| formula | symmetry | functional | result |
|---|---|---|---|
| barium disulfide (BaS2) | Immm | r²SCAN+rVV10 | Ba 5p PDOS per atom integrated over occupied states 6.0; Ba 5p-band center vs. VBM (occupied states) -12.57 eV; S 3p PDOS per atom integrated over occupied states 4.8; S 3p-band center vs. VBM (occupied states) -2.70 eV |
| CsVO2(SO4) | Pbcm | r2SCAN | Cs 5p PDOS per atom integrated over occupied states 6.0; Cs 5p-band center vs. VBM (occupied states) -5.40 eV; V 3d PDOS per atom integrated over occupied states 2.9; V 3d-band center vs. VBM (occupied states) -3.38 eV; S 3p PDOS per atom integrated over occupied states 1.2; S 3p-band center vs. VBM (occupied states) -5.84 eV |
| Rb2B2P2O9 | P-1 | r2SCAN | Rb 4p PDOS per atom integrated over occupied states 6.0; Rb 4p-band center vs. VBM (occupied states) -8.35 eV; B 2p PDOS per atom integrated over occupied states 1.1; B 2p-band center vs. VBM (occupied states) -6.65 eV; P 3p PDOS per atom integrated over occupied states 1.1; P 3p-band center vs. VBM (occupied states) -5.59 eV |
| YIr2B2 | Fddd | r2SCAN | Y 4d PDOS per atom integrated over occupied states 1.8; occupied Y 4d band center relative to the Fermi level -3.42 eV; Ir 5d PDOS per atom integrated over occupied states 7.8; occupied Ir 5d band center relative to the Fermi level -4.20 eV; B 2p PDOS per atom integrated over occupied states 2.5; occupied B 2p band center relative to the Fermi level -4.65 eV |
| KPaPuS4 | Imma | r²SCAN+rVV10 | K 3p PDOS per atom integrated over occupied states 6.0; K 3p-band center vs. VBM (occupied states) -14.52 eV; Pa 6d PDOS per atom integrated over occupied states 2.3; Pa 5f PDOS per atom integrated over occupied states 1.8; Pa 5f-band center vs. VBM (occupied states) -1.32 eV; Pu 6d PDOS per atom integrated over occupied states 1.9 |
| Dy2Fe14Al3 | R-3m | r2SCAN | Dy 5d PDOS per atom integrated over occupied states 2.3; occupied Dy 5d band center relative to the Fermi level -2.32 eV; Fe 3d PDOS per atom integrated over occupied states 6.8; occupied Fe 3d band center relative to the Fermi level -2.54 eV; Al 3p PDOS per atom integrated over occupied states 2.7; occupied Al 3p band center relative to the Fermi level -3.49 eV |
| Cs4Tl2O | R-3m | r2SCAN | Cs 5p PDOS per atom integrated over occupied states 5.9; occupied Cs 5p band center relative to the Fermi level -10.38 eV; Tl 6s PDOS per atom integrated over occupied states 1.6; occupied Tl 6s band center relative to the Fermi level -5.81 eV; Tl 6p PDOS per atom integrated over occupied states 2.1; occupied Tl 6p band center relative to the Fermi level -1.50 eV |
| Ba3In2PaO9 | P-3m1 | r2SCAN | Pa 6d PDOS per atom integrated over occupied states 1.8; occupied Pa 6d band center relative to the Fermi level -2.97 eV; Pa 5f PDOS per atom integrated over occupied states 1.6; occupied Pa 5f band center relative to the Fermi level -1.83 eV; O 2p PDOS per atom integrated over occupied states 4.9; occupied O 2p band center relative to the Fermi level -1.70 eV |
| barytocalcite barium calcium carbonate | - | r2SCAN | Ba 5p PDOS per atom integrated over occupied states 6.0; Ba 5p-band center vs. VBM (occupied states) -10.73 eV; C 2p PDOS per atom integrated over occupied states 1.4; C 2p-band center vs. VBM (occupied states) -5.97 eV; O 2p PDOS per atom integrated over occupied states 4.9; O 2p-band center vs. VBM (occupied states) -3.16 eV |
| Ti5GaSn2 | I4/mcm | r2SCAN | Ti 3d PDOS per atom integrated over occupied states 2.9; occupied Ti 3d band center relative to the Fermi level -1.32 eV; Ga 4s PDOS per atom integrated over occupied states 1.1; occupied Ga 4s band center relative to the Fermi level -6.82 eV; Ga 4p PDOS per atom integrated over occupied states 2.6; occupied Ga 4p band center relative to the Fermi level -2.75 eV |
| BaTcO4Br | C2/m | r²SCAN+rVV10 | Ba 5p PDOS per atom integrated over occupied states 5.9; Ba 5p-band center vs. VBM (occupied states) -11.48 eV; Tc 4d PDOS per atom integrated over occupied states 4.2; Tc 4d-band center vs. VBM (occupied states) -6.43 eV; O 2p PDOS per atom integrated over occupied states 4.7; O 2p-band center vs. VBM (occupied states) -4.12 eV |
| Ca3ZnGe3 | C2/m | r2SCAN | Zn 3d PDOS per atom integrated over occupied states 10; occupied Zn 3d band center relative to the Fermi level -8.00 eV; Ge 4s PDOS per atom integrated over occupied states 1.6; occupied Ge 4s band center relative to the Fermi level -8.84 eV; Ge 4p PDOS per atom integrated over occupied states 3.8; occupied Ge 4p band center relative to the Fermi level -2.75 eV |
| Pd5Pt2Au2 | P-1 | r2SCAN | Pd 4d PDOS per atom integrated over occupied states 9.3; occupied Pd 4d band center relative to the Fermi level -2.44 eV; Pt 5d PDOS per atom integrated over occupied states 9.0; occupied Pt 5d band center relative to the Fermi level -2.77 eV; Au 5d PDOS per atom integrated over occupied states 9.7; occupied Au 5d band center relative to the Fermi level -4.13 eV |
| K2TlNpS4 | P2/m | r²SCAN+rVV10 | K 3p PDOS per atom integrated over occupied states 6.0; K 3p-band center vs. VBM (occupied states) -13.54 eV; Tl 6s PDOS per atom integrated over occupied states 1.8; Tl 6s-band center vs. VBM (occupied states) -3.91 eV; Tl 6p PDOS per atom integrated over occupied states 1.1; Np 6d PDOS per atom integrated over occupied states 2.4 |
| ScPdAs | P21/m | r2SCAN | As 4p PDOS per atom integrated over occupied states 3.9; occupied As 4p band center relative to the Fermi level -4.16 eV |
| EuMgGe | Pnma | r2SCAN | Ge 4p PDOS per atom integrated over occupied states 3.6; occupied Ge 4p band center relative to the Fermi level -2.02 eV |
| K2PuI4Br2 | C2/m | r²SCAN+U | K 3p PDOS per atom integrated over occupied states 6.0; K 3p-band center vs. VBM (occupied states) -13.09 eV; Pu 6d PDOS per atom integrated over occupied states 2.4; Pu 5f PDOS per atom integrated over occupied states 5.0; Pu 5f-band center vs. VBM (occupied states) -2.01 eV; I 5p PDOS per atom integrated over occupied states 5.3 |
| Zr2NbAl | P4/mmm | r2SCAN | Zr 4d PDOS per atom integrated over occupied states 3.1; occupied Zr 4d band center relative to the Fermi level -1.44 eV; Nb 4d PDOS per atom integrated over occupied states 4.3; occupied Nb 4d band center relative to the Fermi level -1.18 eV; Al 3p PDOS per atom integrated over occupied states 2.3; occupied Al 3p band center relative to the Fermi level -2.12 eV |
| RbLaMnS3 | Cmcm | r²SCAN+rVV10 | Rb 4p PDOS per atom integrated over occupied states 6.0; Rb 4p-band center vs. VBM (occupied states) -10.41 eV; La 5d PDOS per atom integrated over occupied states 1.8; La 4f PDOS per atom integrated over occupied states 0.2; La 4f-band center vs. VBM (occupied states) -1.33 eV; Mn 3d PDOS per atom integrated over occupied states 5.4 |
| Ca2NiRh3Sn4 | P-4m2 | r2SCAN | Ni 3d PDOS per atom integrated over occupied states 9.0; occupied Ni 3d band center relative to the Fermi level -1.68 eV; Rh 4d PDOS per atom integrated over occupied states 8.6; occupied Rh 4d band center relative to the Fermi level -2.45 eV; Sn 5s PDOS per atom integrated over occupied states 1.4; occupied Sn 5s band center relative to the Fermi level -7.90 eV |
| HfW2O8 | P213 | r2SCAN | Hf 5d PDOS per atom integrated over occupied states 1.6; Hf 5d-band center vs. VBM (occupied states) -3.30 eV; W 5d PDOS per atom integrated over occupied states 3.1; W 5d-band center vs. VBM (occupied states) -3.66 eV; O 2p PDOS per atom integrated over occupied states 4.8; O 2p-band center vs. VBM (occupied states) -2.10 eV |
| Na2PtS2 | Cmc21 | r2SCAN | Pt 5d PDOS per atom integrated over occupied states 8.7; Pt 5d-band center vs. VBM (occupied states) -2.82 eV; S 3p PDOS per atom integrated over occupied states 4.9; S 3p-band center vs. VBM (occupied states) -3.11 eV |
| V3FeRu2 | Cmmm | r2SCAN | V 3d PDOS per atom integrated over occupied states 3.8; occupied V 3d band center relative to the Fermi level -2.53 eV; Fe 3d PDOS per atom integrated over occupied states 6.7; occupied Fe 3d band center relative to the Fermi level -2.59 eV; Ru 4d PDOS per atom integrated over occupied states 7.3; occupied Ru 4d band center relative to the Fermi level -3.60 eV |
| pentavanadium octasulfide (V5S8) | P312 | r²SCAN+rVV10 | V 3d PDOS per atom integrated over occupied states 3.9; occupied V 3d band center relative to the Fermi level -2.48 eV; S 3p PDOS per atom integrated over occupied states 4.5; occupied S 3p band center relative to the Fermi level -3.99 eV |